Simulation summary

monoclinic NiS2O7 (P2_1/c) was studied in r2SCAN+U, where its maximum local moment m_max equals 1.75 Bohr magnetons, its magnetisation μ_0M equals 0.00 T and its E(lowest non-FM order) − E(FM) equals -4 meV per magnetic atom.
Cr migration by the interstitial mechanism in SiO2 (P3221) (α-quartz, charge 0, unpaired electrons: 4) was studied in HSE06, where its migration barrier along [0 0 1] equals 1.00 eV.
orthorhombic BeLuCsSe3 (Cmcm) was studied in HSE06, where its calculated smallest valence-to-conduction band separation at the same k-point equals 3.04 eV and its calculated band gap with SOC equals 2.88 eV.
Within r2SCAN+rVV10 shifted to the HSE06 gap, monoclinic Tb2NdK3S6 (C2/m) is found to have a refractive index extrapolated to infinite wavelength of 2.17, a high-frequency dielectric constant of 4.69, an optical constant n at 589 nm of 2.27, a long-wavelength birefringence of 0.112, a birefringence value (Δn) at λ = 589 nm of 0.141 and a V-number of 15.
cubic Mn3Ge (Fm-3m) was studied in LDA, where its net magnetization equals 1.91 μB per atom. Experiment gives Mn3Ge (D0_22, I4/mmm) a saturation moment per atom of 0.23 μB (298 K, composition Mn3.4Ge).
Ba3CrO6 (Cmc21) was studied in r²SCAN (remark: signs depend on the cell's orientation), where its Pockels coefficient r33 equals 10.7 pm/V, its Pockels coefficient r51 equals -6.35 pm/V, its Pockels coefficient r13 equals -6.23 pm/V, its Pockels coefficient r42 equals -3.37 pm/V and its Pockels coefficient r23 equals 0.54 pm/V.
Within PBEsol, rhombohedral Al2GaSc2N5 (R-3m) (lattice parameters set to Sc2InAl2N5 values) is found to have a calculated minimum direct band gap of 1.528 eV.
Within r²SCAN, cubic AlIrFeTi (F-43m) is found to have a highest LO frequency of the IR-active modes of 368 cm-1.
Cr(110)/rutile-structured MgF2(100) was studied in r2SCAN+rVV10 with HSE06 band edges, where its electron injection barrier equals 2.85 eV.
monoclinic UNaK2Se4 (P2/m) was studied in r2SCAN+rVV10, where its conduction-band effective mass along b equals 3.3 m_0 and its effective mass of conduction electrons along a direction inclined 9° to the reciprocal lattice vector a* equals 35 m_0.
Within r²SCAN, tetragonal Zn2YSr (P4/mmm) is found to have an absorption cross section per unit volume of a small sphere in water from 400 to 700 nm of 23 μm²/μm³ and an absorption cross section per unit volume of a small sphere in water from 700 to 1350 nm of 7.1 μm²/μm³.
Within AMSET without the carriers' screening of phonons (r2SCAN's bands fitted to HSE06's, with spin-orbit coupling), 1T-SnS2 is found to have an AMSET-calculated electron mobility μ_e at 900 K of 13 cm² V⁻¹ s⁻¹, a maximum n-type power factor at 900 K (AMSET) of 20.4 μW/(cm K²), a S (AMSET, n_e = 10¹⁹ cm⁻³, T = 900 K) of -478 uV/K, a maximum figure of merit zT under electron doping at 900 K using an assumed lattice thermal conductivity of 1.07, an AMSET electron mobility along the second-best axis at 900 K of 16 cm² V⁻¹ s⁻¹ and an electron POP scattering rate at 900 K (undoped crystal) of 249.1 per ps.
Within r²SCAN, trigonal InZn2Au2Ba (P-3m1) (remark: metallic, and in good metals electrons carry most of the heat) is found to have a B/G of 2.64, a longitudinal speed of sound of 3.25 km/s, a v_t of 1.63 km/s, an average sound velocity of 1.83 km/s, a characteristic Debye temperature Θ of 191 K and a κ_L,min of 0.45 W/mK.
Within r²SCAN, orthorhombic Fe2Li5N4 (I222) is found to have a ρ of 3.19 g/cm³, a formation energy with respect to competing phases of 38 meV per atom and a cohesive energy per atom of 3.79 eV atom⁻¹.
orthorhombic PtNi3V2 (Pmm2) was studied in r²SCAN, where its density of states at the Fermi energy equals 0.74 per eV per atom.
tetragonal Al2RhFe (P4/mmm) was studied in r2SCAN+SOC, where its net magnetization equals 0.10 μB per atom.
orthorhombic TiFeNiAgO5 (Pmn2_1) was studied in r2SCAN+U, where its net magnetization equals 0.00 μB per atom.
trigonal NdFr3Sb2O6 (P-3m1) was studied in HSE06 (remark: 4f levels left out), where its calculated smallest valence-to-conduction band separation at the same k-point equals 3.95 eV, its calculated band gap with SOC equals 3.85 eV and its calculated minimum direct band gap with spin-orbit coupling equals 3.88 eV.
C substituting for S in orthorhombic SiS2 (Ibam) (1 in 24) was studied in rVV10, where its total spin moment m_s of the cell equals 2 Bohr magnetons and its max. atomic spin moment m_s equals 0.920 Bohr magnetons.
tetragonal Zn3Zr12Sc (P4/mmm) was studied in r²SCAN, where its heat of formation equals -0.07 eV atom⁻¹.
Within r2SCAN+rVV10 with HSE06 band edges, a tellurium vacancy defect in trigonal GeAs4Te7 (P-3m1) (2d (1/3, 2/3, z) with z = 0.65) (remark: further charges may be stable) is found to have a (2+/0) CTL above the VBM of 0.18 eV and a (2+/0) CTL below the CBM of 0.33 eV.
rhombohedral HfHgI6 (R-3) was studied in r²SCAN (remark: doubtful), where its relative permittivity ε_r (electronic contribution, averaged over directions) equals 7.428 and its n_∞ (orientational average) equals 2.725.
Within r²SCAN, tetragonal Cu2YLaO2Se2 (P4mm) is found to have a ρ of 6.55 g/cm³, a formation energy with respect to competing phases of 19 meV per atom and a cohesive energy per atom of 5.51 eV atom⁻¹.
Within r2SCAN+U, rhombohedral CoTl3Na3F8 (R-3m) is found to have a density of states effective mass for electrons of 0.55 m_0, an effective density of states in the conduction band at 300 K of 1e+19 per cm³, an energy distance to the next-lowest conduction band with the same spin orientation of 1.12 eV, an energy distance to the bottom of the conduction band of opposite spin of 0.01 eV, a hole effective mass m_p* of 19 m_0 and a hole density-of-states effective mass of 13 m_0.
trigonal GaTlSiO4 (P31c) was studied in r²SCAN, where its hull distance equals 0.0 meV per atom, its cohesive energy per atom equals 5.23 eV atom⁻¹, its ρ equals 5.64 g/cm³ and its formation energy E_f calculated with spin–orbit coupling (SOC) equals -2.210 eV atom⁻¹.
Within TASK, Cs2GeClBr5 (I4mm) is found to have an electron band mass of 0.75 m_0.
orthorhombic BiCsF4 (Cmcm) was studied in r²SCAN, where its hull distance equals 43 meV per atom, its cohesive energy per atom equals 3.81 eV atom⁻¹, its ρ equals 4.85 g/cm³ and its formation energy E_f calculated with spin–orbit coupling (SOC) equals -2.629 eV atom⁻¹.
Within r²SCAN, the (100) surface of PuOF (P4/nmm) (7.8 Å film) (remark: doubtful: it includes the strain energy of another functional's geometry) is found to have a surface formation energy of 0.67 J m-2.
Within r2SCAN+rVV10, CsNpI6 (R-3m) is found to have a magnetisation μ_0M of 0.071 T and a DOS spin polarization at E_F of 49 %.
A sheet of VCl3 (on the lattice of TiCl3) was studied in HSEsol, where its net magnetization equals 0.50 μB per atom.
orthorhombic AlMg4Ba (Pmma) was studied in r²SCAN, where its Ba-5d N(E_F) per eV per Ba atom equals 0.82 and its Al-3p N(E_F) per eV per Al atom equals 0.37.
Within the RPA on a reaction (on r2SCAN's orbitals), Sc6MnSb2 (P-62m) is found to have a RPA-calculated energy liberated on incorporation of H2 of 2.21 eV per molecule.